Calculated properties

1. Rb3AgNi2Cl9 (space group P-3m1, No. 164): r2SCAN+U E_form -1.42 eV per atom
2. Ga8Si (space group P2/c, No. 13): DFT-r2SCAN E_form 0.03 eV per atom
3. W2MoS6 (space group P-6m2, No. 187): r2SCAN+rVV10 E_form -0.93 eV per atom
4. Pd5RhSe12 (space group C2/m, No. 12): r2SCAN+rVV10 E_form -0.34 eV per atom